Simulation summary

Ag3Ga2AlSe6 [I-4] was studied in r2SCAN, where its mean electron mass equals 0.14 electron masses.
Within HSE06+D3(BJ), C7H13ClN2O5 [P21/c] (+3.6% shear strain between [001] and [010]) is found to have a mean electron mass of 3.72 electron masses.
Li2EuHfF8 [I-4] was studied in r2SCAN, where its mean electron mass equals 42.00 electron masses.
Within r2SCAN+U, Bi2NiPtO6 [R3] is found to have a mean electron mass of 0.68 electron masses.
Within MS2, a two-dimensional crystal of BiSbTe3 (uniaxially strained by +4% along a shortest lattice vector) is found to have a mean electron mass of 0.10 electron masses.
Within r2SCAN, TlSc3(BO3)4 [R32] is found to have a mean electron mass of 0.79 electron masses.
pyrochlore Nd2Pt2O7 was studied in HSE06 with spin-orbit coupling where it matters, over all directions (remark: without spin-orbit coupling), where its mean electron mass equals 0.92 electron masses.
Within r2SCAN, Ba3Sr4Sn4 [Immm] is found to have a mean electron mass of 0.45 electron masses.
Within r2SCAN, MgSbF6 [R-3] is found to have a mean electron mass of 2.00 electron masses.
Ba4Zr3O10 [I4/mmm] was studied in HISS, where its mean electron mass equals 0.51 electron masses.
Within PBEsol, RbBrF [I4/mmm] (on the lattice of RbClF) is found to have a mean electron mass of 1.02 electron masses.
CaHg3F8 [Pm-3m] was studied in r2SCAN, where its mean electron mass equals 0.43 electron masses.